First-principles data

* C$_2$H$_6$Se$_2$ (No. 43): r2SCAN+D4 crystal lattice energy 59.8 kJ/mol